Computed values

r²SCAN+rVV10 predicts that Rb2Ag2HfS4 in C222, orthorhombic has a total spin moment of 0.00 μB per formula unit.
r2SCAN predicts that Sr10Al2ClF25 in Fd-3m, cubic has a total spin moment of 0.00 μB per formula unit.
r2SCAN predicts that YSi5 in P-3m1, trigonal has a total spin moment of 0.00 μB per formula unit.
PBEsol gives W2Mo2Co in Cm, monoclinic (remark: another spin order may be lower) a total spin moment of 1.64 μB per formula unit.
r2SCAN gives SrCuO in P-6m2, hexagonal a total spin moment of 0.00 μB per formula unit.
r2SCAN predicts that Cs2CO3 in P21/c has a total spin moment of 0.00 μB per formula unit.
RPBE gives Sc3CrO6 in R-3, rhombohedral (remark: in its own antiferromagnetic order) a total spin moment of 0.00 μB per formula unit.
HSE06 predicts that CaTiN2 in Pmmn, orthorhombic has a total spin moment of 0.00 μB per formula unit.
r²SCAN+rVV10 gives Mg2Al2Se5 in C2 a total spin moment of 0.00 μB per formula unit.
r²SCAN+U gives BaMo2O4 in P2_12_12, orthorhombic a total spin moment of 0.00 μB per formula unit.
r²SCAN+U gives Ba4Mn4CrO4(SO4)7 in P3, trigonal (remark: the magnetic order is undecided) a total spin moment of 0.00 μB per formula unit.
r2SCAN gives CuZnF4 in Cmmm a total spin moment of 0.00 μB per formula unit.
HSEsol gives Cs3Sb2I6Cl3 in P-3m1, trigonal a total spin moment of 0.00 μB per formula unit.
PBEsol predicts that MnFe2Ir4Ni5 in Pmmm, orthorhombic (remark: another spin order may be lower) has a total spin moment of 11.32 μB per formula unit.
r2SCAN gives antimony(III) selenide (Sb2Se3) in I-43d, cubic a total spin moment of 0.00 μB per formula unit.
r2SCAN gives PdPtMnTe6 in P312 (remark: another spin order may be lower) a total spin moment of 3.11 μB per formula unit.